DFT results

Formula; Symmetry; Case; Theory; Remark; Result
Cu2CdGeTe2S2; Fmm2; holes; r2SCAN with spin–orbit coupling; The undoped crystal's own electrons and holes change the coefficient by 10 μV/K or more up to 10¹⁸ per cm³ at 300 K, up to 10¹⁹ at 600 K and up to 10²⁰ at 900 K, and the second set's often at heavier doping and lower temperature too. Those values, of which some even have their sign reversed, hang on the gap, and on giving electrons and holes the same relaxation time. r2SCAN usually makes a gap too narrow. HSE06 gives these bands a gap of 0.72 eV; maximum PF/τ at room temperature with a Seebeck coefficient of at least 100 μV/K in magnitude 16 ×10¹⁰ W/(m K² s)
olivine-type Mg₂GeS₄; -; conduction-band electrons; HSE06 with spin–orbit coupling; -; "(S²σ/τ)_max at room temperature 7.5 ×10¹⁰ W/(m K² s); (S²σ/τ)_max at T = 600 K 19 ×10¹⁰ W/(m K² s); (S²σ/τ)_max at T = 900 K 28 ×10¹⁰ W/(m K² s)"
AgCuHgSiSe₄; I-4; conduction-band electrons; r2SCAN with spin–orbit coupling; The undoped crystal's own electrons and holes change the coefficient by 10 μV/K or more up to 10¹⁸ per cm³ at 600 K and up to 10¹⁹ at 900 K, and the second set's often at heavier doping and lower temperature too. Those values hang on the gap, and on giving electrons and holes the same relaxation time. r2SCAN usually makes a gap too narrow. HSE06 gives these bands a gap of 0.80 eV; "(S²σ/τ)_max at room temperature 3.7 ×10¹⁰ W/(m K² s); (S²σ/τ)_max at T = 600 K 13 ×10¹⁰ W/(m K² s); (S²σ/τ)_max at T = 900 K 24 ×10¹⁰ W/(m K² s)"
AgCuIn2Se4; I-42m; holes; r2SCAN with spin–orbit coupling; The undoped crystal's own electrons and holes change the coefficient by 10 μV/K or more up to 10¹⁹ per cm³ at 300 K, up to 10²⁰ at 600 K and up to 10²⁰ at 900 K, and the second set's often at heavier doping and lower temperature too. Those values, of which some even have their sign reversed, hang on the gap, and on giving electrons and holes the same relaxation time. r2SCAN usually makes a gap too narrow. HSE06 gives these bands a gap of 0.59 eV; "(S²σ/τ)_max at room temperature 12 ×10¹⁰ W/(m K² s); (S²σ/τ)_max at T = 600 K 37 ×10¹⁰ W/(m K² s); (S²σ/τ)_max at T = 900 K 59 ×10¹⁰ W/(m K² s)"
Ag3AsO4; R3c; holes; r2SCAN with spin–orbit coupling; The undoped crystal's own electrons and holes change the coefficient by 10 μV/K or more up to 10¹⁸ per cm³ at 300 K, up to 10²⁰ at 600 K and up to 10²⁰ at 900 K, and the second set's often at heavier doping and lower temperature too. Those values, of which some even have their sign reversed, hang on the gap, and on giving electrons and holes the same relaxation time. r2SCAN usually makes a gap too narrow. HSE06 gives these bands a gap of 1.40 eV; "(S²σ/τ)_max at room temperature 17 ×10¹⁰ W/(m K² s); (S²σ/τ)_max at T = 600 K 22 ×10¹⁰ W/(m K² s); (S²σ/τ)_max at T = 900 K 21 ×10¹⁰ W/(m K² s)"
Sc3GaO6; R-3; holes; HSE06 with spin–orbit coupling; -; "(S²σ/τ)_max at room temperature 17 ×10¹⁰ W/(m K² s); (S²σ/τ)_max at T = 600 K 26 ×10¹⁰ W/(m K² s); (S²σ/τ)_max at T = 900 K 29 ×10¹⁰ W/(m K² s)"
SrSe₂; I4/mcm; conduction-band electrons; r2SCAN with spin–orbit coupling; The undoped crystal's own electrons and holes change the coefficient by 10 μV/K or more up to 10¹⁸ per cm³ at 900 K, and the second set's often at heavier doping and lower temperature too. Those values hang on the gap, and on giving electrons and holes the same relaxation time. r2SCAN usually makes a gap too narrow. HSE06 gives these bands a gap of 1.47 eV; maximum PF/τ at room temperature with a Seebeck coefficient of at least 100 μV/K in magnitude 29 ×10¹⁰ W/(m K² s)
ordered Ba₀.₇₅Sr₀.₂₅O; Pm-3m; conduction-band electrons; r2SCAN with spin–orbit coupling; -; "(S²σ/τ)_max at room temperature 11 ×10¹⁰ W/(m K² s); (S²σ/τ)_max at T = 600 K 30 ×10¹⁰ W/(m K² s); (S²σ/τ)_max at T = 900 K 54 ×10¹⁰ W/(m K² s)"
Ca₂HfS₄; Cmmm; conduction-band electrons; r2SCAN with spin–orbit coupling; -; maximum PF/τ at room temperature with a Seebeck coefficient of at least 100 μV/K in magnitude 8.3 ×10¹⁰ W/(m K² s)
Al₂SeS₂; I4₁md; conduction-band electrons; r2SCAN with spin–orbit coupling; -; "(S²σ/τ)_max at room temperature 2.5 ×10¹⁰ W/(m K² s); (S²σ/τ)_max at T = 600 K 9.9 ×10¹⁰ W/(m K² s); (S²σ/τ)_max at T = 900 K 17 ×10¹⁰ W/(m K² s)"
CaBi₆V₄O₂₀; P-1; conduction-band electrons; HSE06 with spin–orbit coupling; The electrons are so heavy that they may hop rather than move in bands, which the calculation assumes; "(S²σ/τ)_max at room temperature 5.5 ×10¹⁰ W/(m K² s); (S²σ/τ)_max at T = 600 K 5.1 ×10¹⁰ W/(m K² s); (S²σ/τ)_max at T = 900 K 5.5 ×10¹⁰ W/(m K² s)"
Cu₂CdGeSeS₃; Cm; conduction-band electrons; r2SCAN with spin–orbit coupling; The undoped crystal's own electrons and holes change the coefficient by 10 μV/K or more up to 10¹⁸ per cm³ at 900 K, and the second set's often at heavier doping and lower temperature too. Those values hang on the gap, and on giving electrons and holes the same relaxation time. r2SCAN usually makes a gap too narrow. HSE06 gives these bands a gap of 1.40 eV; "(S²σ/τ)_max at room temperature 2.1 ×10¹⁰ W/(m K² s); (S²σ/τ)_max at T = 600 K 8.2 ×10¹⁰ W/(m K² s); (S²σ/τ)_max at T = 900 K 17 ×10¹⁰ W/(m K² s)"
InSbTe2; R3m; electrons; r2SCAN with spin–orbit coupling; The undoped crystal's own electrons and holes change the coefficient by 10 μV/K or more up to 10²⁰ per cm³ at 300 K, up to 10²⁰ at 600 K and up to 10²⁰ at 900 K, and the second set's often at heavier doping and lower temperature too. Those values, of which some even have their sign reversed, hang on the overlap, and on giving electrons and holes the same relaxation time. r2SCAN can close a real gap. HSE06 gives these bands no gap; "(S²σ/τ)_max at room temperature 21 ×10¹⁰ W/(m K² s); (S²σ/τ)_max at T = 600 K 72 ×10¹⁰ W/(m K² s); (S²σ/τ)_max at T = 900 K 130 ×10¹⁰ W/(m K² s)"
CuGa₂AsTe₂; I-4m2; valence-band holes; HSE06 with spin–orbit coupling; -; "maximum PF/τ at room temperature with a Seebeck coefficient of at least 100 μV/K in magnitude 5.0 ×10¹⁰ W/(m K² s); maximum PF/τ at 600 K with a Seebeck coefficient of at least 100 μV/K in magnitude 18 ×10¹⁰ W/(m K² s); maximum PF/τ at 900 K with a Seebeck coefficient of at least 100 μV/K in magnitude 40 ×10¹⁰ W/(m K² s)"
NaHgPO₄; Cmcm; valence-band holes; r2SCAN with spin–orbit coupling; -; "(S²σ/τ)_max at room temperature 24 ×10¹⁰ W/(m K² s); (S²σ/τ)_max at T = 600 K 37 ×10¹⁰ W/(m K² s); (S²σ/τ)_max at T = 900 K 40 ×10¹⁰ W/(m K² s)"
NaNbN₂; R-3m; valence-band holes; r2SCAN with spin–orbit coupling; -; maximum PF/τ at room temperature with a Seebeck coefficient of at least 100 μV/K in magnitude 17 ×10¹⁰ W/(m K² s)
RbCO₂N₅; Cc; conduction-band electrons; r2SCAN with spin–orbit coupling; The electrons are so heavy that they may hop rather than move in bands, which the calculation assumes; "(S²σ/τ)_max at room temperature 6.4 ×10¹⁰ W/(m K² s); (S²σ/τ)_max at T = 600 K 5.3 ×10¹⁰ W/(m K² s); (S²σ/τ)_max at T = 900 K 4.2 ×10¹⁰ W/(m K² s)"
Na₂TiO₃; C2/c; valence-band holes; r2SCAN with spin–orbit coupling; -; "(S²σ/τ)_max at room temperature 16 ×10¹⁰ W/(m K² s); (S²σ/τ)_max at T = 600 K 27 ×10¹⁰ W/(m K² s); (S²σ/τ)_max at T = 900 K 29 ×10¹⁰ W/(m K² s)"
CaSn₄Se₅; Immm; conduction-band electrons; HSE06 with spin–orbit coupling; -; "(S²σ/τ)_max at room temperature 7.9 ×10¹⁰ W/(m K² s); (S²σ/τ)_max at T = 600 K 21 ×10¹⁰ W/(m K² s)"
Cu₂CdSiSe₃S; Cm; conduction-band electrons; r2SCAN with spin–orbit coupling; The undoped crystal's own electrons and holes change the coefficient by 10 μV/K or more up to 10¹⁸ per cm³ at 900 K, and the second set's often at heavier doping and lower temperature too. Those values hang on the gap, and on giving electrons and holes the same relaxation time. r2SCAN usually makes a gap too narrow. HSE06 gives these bands a gap of 1.64 eV; "(S²σ/τ)_max at room temperature 1.5 ×10¹⁰ W/(m K² s); (S²σ/τ)_max at T = 600 K 4.0 ×10¹⁰ W/(m K² s); (S²σ/τ)_max at T = 900 K 11 ×10¹⁰ W/(m K² s)"
TeO₃ (tellurium trioxide); Pnma; conduction-band electrons; HSE06 with spin–orbit coupling; -; "(S²σ/τ)_max at room temperature 3.1 ×10¹⁰ W/(m K² s); (S²σ/τ)_max at T = 600 K 8.7 ×10¹⁰ W/(m K² s); (S²σ/τ)_max at T = 900 K 16 ×10¹⁰ W/(m K² s)"
ZnInGaTeSe3; P1; electrons; HSE06 with spin–orbit coupling; -; "maximum PF/τ at room temperature with a Seebeck coefficient of at least 100 μV/K in magnitude 1.7 ×10¹⁰ W/(m K² s); maximum PF/τ at 600 K with a Seebeck coefficient of at least 100 μV/K in magnitude 5.8 ×10¹⁰ W/(m K² s); maximum PF/τ at 900 K with a Seebeck coefficient of at least 100 μV/K in magnitude 17 ×10¹⁰ W/(m K² s)"
tetragonal strontium stannate; I4/mcm; valence-band holes; HSE06 with spin–orbit coupling; -; "(S²σ/τ)_max at room temperature 31 ×10¹⁰ W/(m K² s); (S²σ/τ)_max at T = 600 K 55 ×10¹⁰ W/(m K² s); (S²σ/τ)_max at T = 900 K 65 ×10¹⁰ W/(m K² s)"
LaY₂N₃; C2/m; valence-band holes; r2SCAN with spin–orbit coupling; The undoped crystal's own electrons and holes change the coefficient by 10 μV/K or more up to 10¹⁸ per cm³ at 600 K and up to 10¹⁹ at 900 K, and the second set's often at heavier doping and lower temperature too. Those values, of which some even have their sign reversed, hang on the gap, and on giving electrons and holes the same relaxation time. r2SCAN usually makes a gap too narrow. HSE06 gives these bands a gap of 1.04 eV; "(S²σ/τ)_max at room temperature 34 ×10¹⁰ W/(m K² s); (S²σ/τ)_max at T = 600 K 90 ×10¹⁰ W/(m K² s); (S²σ/τ)_max at T = 900 K 120 ×10¹⁰ W/(m K² s)"